Calculated properties

| Crystal | Symmetry | Functional | Result |
|---|---|---|---|
| orthorhombic Ag$_{2}$F$_{7}$InMn | Imma, No. 74 | PBE+U | volume of the conventional unit cell (Z = 4) 691.2 Å³ |
| hexagonal Au$_{2}$Ga$_{2}$LaZr | P-6m2, No. 187 | r2SCAN | unit cell volume (6 atoms) 126.5 Å³ |
| wurtzite BeTe | - | PBE | unit cell volume 90.97 Å³; number of formula units Z 2 |
| RbAuS | Cmcm | r2SCAN | unit cell volume 363.1 Å³; number of formula units Z 4 |